Calculated properties

1. SiO2 (001) [I-42d] with a Mo2N (001) [I41/amd] overlayer: r2SCAN+rVV10 with HSE06 band edges (remark: this method failed a lab check: a barrier's change between two metals on one substrate) Schottky barrier height for electrons 3.01 eV, Schottky barrier height for holes 4.81 eV
2. a-Ti0.7Si0.3O2/InAlAs2 interface: r2SCAN with hybrid band edges (remark: a learned potential made the glass; this method failed its lab check) electron barrier height 0.887 eV, hole barrier height 3.653 eV
3. Y3Ge5 on top of CdTe (001): r2SCAN with HSE06 band edges (remark: this method failed a lab check: a barrier's change between two contacts on one III–V crystal; this method failed a lab check: a barrier's change between two nitrides or other such compounds on Si or Ge) Schottky barrier height for electrons 0.03 eV, Schottky barrier height for holes 1.21 eV
4. Ru2Si on top of BP (110): r2SCAN with HSE06 band edges (remark: this method failed a lab check: a barrier's change between two contacts on one III–V crystal; this method failed a lab check: a barrier's change between two nitrides or other such compounds on Si or Ge) Schottky barrier height for electrons 1.37 eV, Schottky barrier height for holes 0.579 eV
5. 1T-TaS2/ML MoS2 junction: r2SCAN+rVV10 with HSE06 band edges (remark: this method failed a lab check: a barrier's change between two contacts, against spectra) Schottky barrier height for electrons 1.059 eV, Schottky barrier height for holes 1.019 eV
6. MnF2 (101) [P42/mnm] with a MoN (11-20) [P63mc] overlayer: r2SCAN+rVV10 with HSE06 band edges (remark: this method failed a lab check: a barrier's change between two metals on one substrate) Schottky barrier height for electrons 2.09 eV, Schottky barrier height for holes 2.73 eV
7. NiZn on top of GaAs (001): r2SCAN with HSE06 band edges (remark: this method failed its lab check) Schottky barrier height for electrons 0.65 eV, Schottky barrier height for holes 0.57 eV
8. Fd-3m LiZn(111) on P4mm PbTiO3(100): r2SCAN+rVV10 with HSE06 band edges (remark: this method failed a lab check: a barrier's change between two metals on one substrate) Schottky barrier height for electrons 0.28 eV, Schottky barrier height for holes 2.58 eV
9. Cu on Ge(001): r2SCAN with HSE06 band edges (remark: this method failed a lab check: a barrier's change between two contacts on one III–V crystal; this method failed a lab check: a barrier's change between two nitrides or other such compounds on Si or Ge) Schottky barrier height for electrons 0.56 eV, Schottky barrier height for holes 0.09 eV [measured: Cu on Ge: Schottky barrier for electrons 0.5 eV (n-type, capacitance-voltage)]
10. CaGe2O5 (010) [P-1] with a Mo2C (010) [Pbcn] overlayer: r2SCAN+rVV10 with HSE06 band edges (remark: this method failed a lab check: a barrier's change between two metals on one substrate) Schottky barrier height for electrons 1.16 eV, Schottky barrier height for holes 3.51 eV
11. Ag(001) on Nb2O5(100) (B-type pentoxide structure): r2SCAN+rVV10 with HSE06 band edges Schottky barrier height for electrons 0.33 eV
12. IrSi on top of Si (110), with interfacial P: r2SCAN with HSE06 band edges (remark: this method failed its lab check) Schottky barrier height for electrons 0.35 eV, Schottky barrier height for holes 0.77 eV
13. Zr2Rh on top of ZnO (10-10): r2SCAN with HSE06 band edges (remark: this method failed its lab check) Schottky barrier height for electrons -0.22 eV, Schottky barrier height for holes 2.72 eV
14. GaPO4 (0001) [P3121] with a TaB2 (10-11) [P6/mmm] overlayer: r2SCAN+rVV10 with HSE06 band edges (remark: this method failed a lab check: a barrier's change between two metals on one substrate) Schottky barrier height for electrons 2.93 eV, Schottky barrier height for holes 3.79 eV
15. AlGaN2 (010) [Pmc21] [wurtzite (10-10)] with a ScGe (001) [Cmcm] overlayer: r2SCAN+rVV10 with HSE06 band edges (remark: this method failed a lab check: a barrier's change between two metals on one substrate) Schottky barrier height for electrons 1.79 eV, Schottky barrier height for holes 2.59 eV
16. BeSe (110) [F-43m] with a HoMg (110) [Pm-3m] overlayer: r2SCAN+rVV10 with HSE06 band edges (remark: this method failed a lab check: a barrier's change between two metals on one substrate; 4f levels left out) Schottky barrier height for electrons 0.91 eV, Schottky barrier height for holes 2.43 eV